Simulation summary

With HSE, we obtain for SrW2Si2C (space group P4/mmm) a theoretical VBM–CBM gap of 0.0 eV.
Calculations on Cr5 Cs1 S8 (space group C2/m) with HSE yield a theoretical VBM–CBM gap of 2.1 eV.
With HSE, we obtain for ordered Mg₀.₅Zn₀.₅Sb₂ (space group P2₁/c) a theoretical VBM–CBM gap of 0.8 eV.
With PBEsol+D3(BJ), we obtain for C6H6N2O2Te (space group P-1) (at 2 GPa) a theoretical VBM–CBM gap of 2.0 eV.
With HSE, we obtain for Co1 Cr1 Li2 O4 (space group C2/m) a theoretical VBM–CBM gap of 3.7 eV.
Calculations on CdFeCr4S8 (space group F-43m) with HSE yield a theoretical VBM–CBM gap of 1.8 eV.
With HSE, we obtain for Ag1 Al2 Au1 O4 (space group P-6m2) a theoretical VBM–CBM gap of 1.5 eV.
With HSE, we obtain for Ag1 Br1 Cl6 Mo1 (space group P1) a theoretical VBM–CBM gap of 0.8 eV.